AlZn₃Hf₂ (space group Pmm2, #25)
functional: r2SCAN
formation energy relative to the convex hull: 5 meV/atom
cohesive energy per atom: 3.81 eV per atom
electronic DOS g(EF): 0.40 per eV per atom
unenhanced Sommerfeld coefficient γ: 5.58 mJ/(mol K²)
ρ_calc: 9.62 g/cm³
formation energy with SOC: -0.355 eV per atom

Ti2CuB2 (space group Cmmm)
functional: r2SCAN
formation energy relative to the convex hull: 25 meV/atom
cohesive energy per atom: 5.84 eV per atom
electronic DOS g(EF): 0.36 per eV per atom
unenhanced Sommerfeld coefficient γ: 4.20 mJ/(mol K²)
ρ_calc: 5.58 g/cm³

platinum digermanide (PtGe₂) (space group Pnnm, #58)
functional: r2SCAN
formation energy relative to the convex hull: 16 meV/atom
cohesive energy per atom: 4.80 eV per atom
electronic DOS g(EF): 0.34 per eV per atom
unenhanced Sommerfeld coefficient γ: 2.40 mJ/(mol K²)
ρ_calc: 10.64 g/cm³
formation energy with SOC: -0.312 eV per atom

Pt₃PdSrB (space group P6/mmm, #191)
functional: r2SCAN
formation energy relative to the convex hull: 0.0 meV/atom
cohesive energy per atom: 5.57 eV per atom
electronic DOS g(EF): 0.38 per eV per atom
unenhanced Sommerfeld coefficient γ: 5.46 mJ/(mol K²)
ρ_calc: 13.09 g/cm³
formation energy with SOC: -0.688 eV per atom

Sn₄Au₃PtCa₂ (space group P4̄m2, #115)
functional: r2SCAN
formation energy relative to the convex hull: 86 meV/atom
cohesive energy per atom: 3.86 eV per atom
electronic DOS g(EF): 0.42 per eV per atom
unenhanced Sommerfeld coefficient γ: 10.0 mJ/(mol K²)
ρ_calc: 9.34 g/cm³
formation energy with SOC: -0.548 eV per atom

PaYCs₂S₄ (space group P2/m, #10)
functional: r²SCAN+rVV10
formation energy relative to the convex hull: 30 meV/atom
cohesive energy per atom: 5.07 eV per atom
electronic DOS g(EF): 0.52 per eV per atom
unenhanced Sommerfeld coefficient γ: 9.92 mJ/(mol K²)
ρ_calc: 5.12 g/cm³
formation energy with SOC: -1.932 eV per atom

Ca2Rh3Al9 (space group Cmcm)
functional: r2SCAN
formation energy relative to the convex hull: 9 meV/atom
cohesive energy per atom: 4.53 eV per atom
electronic DOS g(EF): 0.35 per eV per atom
unenhanced Sommerfeld coefficient γ: 11.6 mJ/(mol K²)
ρ_calc: 4.45 g/cm³

RhSr₄Br₃ (space group P2/c, #13)
functional: r²SCAN+rVV10
formation energy relative to the convex hull: 50 meV/atom
cohesive energy per atom: 3.65 eV per atom
electronic DOS g(EF): 0.22 per eV per atom
unenhanced Sommerfeld coefficient γ: 4.08 mJ/(mol K²)
ρ_calc: 4.35 g/cm³

Hf4CoCu3 (space group Pmm2)
functional: r2SCAN
formation energy relative to the convex hull: 61 meV/atom
cohesive energy per atom: 5.41 eV per atom
electronic DOS g(EF): 0.72 per eV per atom
unenhanced Sommerfeld coefficient γ: 13.52 mJ/(mol K²)
ρ_calc: 12.02 g/cm³
formation energy with SOC: -0.182 eV per atom

Pd₅Si (space group C2/m, #12)
functional: r2SCAN
formation energy relative to the convex hull: 64 meV/atom
cohesive energy per atom: 4.54 eV per atom
electronic DOS g(EF): 0.52 per eV per atom
unenhanced Sommerfeld coefficient γ: 7.38 mJ/(mol K²)
ρ_calc: 10.64 g/cm³
lab value: Pd5Si (monoclinic, P21): density = 10.76 g/cm³ (calculated from X-ray cell)

InHf₂ScC (space group P4/mmm, #123)
functional: r2SCAN
formation energy relative to the convex hull: 62 meV/atom
cohesive energy per atom: 6.00 eV per atom
electronic DOS g(EF): 0.43 per eV per atom
unenhanced Sommerfeld coefficient γ: 5.05 mJ/(mol K²)
ρ_calc: 9.59 g/cm³
formation energy with SOC: -0.648 eV per atom

SnAs₂Po₄ (space group R3̄m, #166)
functional: r²SCAN+rVV10
formation energy relative to the convex hull: 76 meV/atom
cohesive energy per atom: 2.74 eV per atom
electronic DOS g(EF): 0.05 per eV per atom
unenhanced Sommerfeld coefficient γ: 0.84 mJ/(mol K²)
ρ_calc: 8.47 g/cm³

Y₃Gd₂S₆ (space group C2/m, #12)
functional: r2SCAN
formation energy relative to the convex hull: 0.0 meV/atom
cohesive energy per atom: 5.82 eV per atom
electronic DOS g(EF): 0.35 per eV per atom
unenhanced Sommerfeld coefficient γ: 9.0 mJ/(mol K²)
ρ_calc: 5.03 g/cm³

AgRh₂Zr (space group P4/mmm, #123)
functional: r2SCAN
formation energy relative to the convex hull: 84 meV/atom
cohesive energy per atom: 5.39 eV per atom
electronic DOS g(EF): 0.78 per eV per atom
unenhanced Sommerfeld coefficient γ: 7.40 mJ/(mol K²)
ρ_calc: 10.53 g/cm³

Ga₅Y₃ (space group Cmcm, #63)
functional: r2SCAN
formation energy relative to the convex hull: 39 meV/atom
cohesive energy per atom: 4.05 eV per atom
electronic DOS g(EF): 0.49 per eV per atom
unenhanced Sommerfeld coefficient γ: 9.20 mJ/(mol K²)
ρ_calc: 6.05 g/cm³

ZrHfGe (space group P6̄2m, #189)
functional: r2SCAN
formation energy relative to the convex hull: 0.0 meV/atom
cohesive energy per atom: 6.08 eV per atom
electronic DOS g(EF): 0.43 per eV per atom
unenhanced Sommerfeld coefficient γ: 3.03 mJ/(mol K²)
ρ_calc: 9.55 g/cm³
formation energy with SOC: -0.767 eV per atom

Ir₃Fe (space group P4/mmm, #123)
functional: r2SCAN
formation energy relative to the convex hull: 51 meV/atom
cohesive energy per atom: 6.57 eV per atom
electronic DOS g(EF): 0.73 per eV per atom
unenhanced Sommerfeld coefficient γ: 6.84 mJ/(mol K²)
ρ_calc: 19.14 g/cm³
formation energy with SOC: -0.066 eV per atom
lab value: Ir3Fe (chengdeite, Pm-3m): density = 19.3 g/cm³ (X-ray density)

RuRh₃Ba₈O₁₆ (space group I4/mmm, #139)
functional: r2SCAN
formation energy relative to the convex hull: 0.0 meV/atom
cohesive energy per atom: 5.22 eV per atom
electronic DOS g(EF): 0.28 per eV per atom
unenhanced Sommerfeld coefficient γ: 18.5 mJ/(mol K²)
ρ_calc: 6.84 g/cm³

NiTi₂P₂ (space group P6₃/mmc, #194)
functional: r2SCAN
formation energy relative to the convex hull: 52 meV/atom
cohesive energy per atom: 5.31 eV per atom
electronic DOS g(EF): 0.31 per eV per atom
unenhanced Sommerfeld coefficient γ: 3.60 mJ/(mol K²)
ρ_calc: 5.17 g/cm³

Au₆Cu₂Mg (space group C2/m, #12)
functional: r2SCAN
formation energy relative to the convex hull: 43 meV/atom
cohesive energy per atom: 3.50 eV per atom
electronic DOS g(EF): 0.26 per eV per atom
unenhanced Sommerfeld coefficient γ: 5.40 mJ/(mol K²)
ρ_calc: 15.22 g/cm³
formation energy with SOC: -0.175 eV per atom

SnAuV₆ (space group Pm3̄, #200)
functional: r2SCAN
formation energy relative to the convex hull: 19 meV/atom
cohesive energy per atom: 4.45 eV per atom
electronic DOS g(EF): 1.06 per eV per atom
unenhanced Sommerfeld coefficient γ: 19.92 mJ/(mol K²)
ρ_calc: 8.48 g/cm³
formation energy with SOC: -0.133 eV per atom

Al₃Zn₃Ag₂ (space group C2/m, #12)
functional: r2SCAN
formation energy relative to the convex hull: 74 meV/atom
cohesive energy per atom: 2.57 eV per atom
electronic DOS g(EF): 0.26 per eV per atom
unenhanced Sommerfeld coefficient γ: 4.88 mJ/(mol K²)
ρ_calc: 6.40 g/cm³

AgZr₂Ge₂ (space group P4/mbm, #127)
functional: r2SCAN
formation energy relative to the convex hull: 112 meV/atom
cohesive energy per atom: 4.99 eV per atom
electronic DOS g(EF): 0.30 per eV per atom
unenhanced Sommerfeld coefficient γ: 3.50 mJ/(mol K²)
ρ_calc: 7.80 g/cm³

Ni₂YCaAs₂ (space group P3̄m1, #164)
functional: r2SCAN
formation energy relative to the convex hull: 5 meV/atom
cohesive energy per atom: 4.60 eV per atom
electronic DOS g(EF): 0.28 per eV per atom
unenhanced Sommerfeld coefficient γ: 3.90 mJ/(mol K²)
ρ_calc: 5.87 g/cm³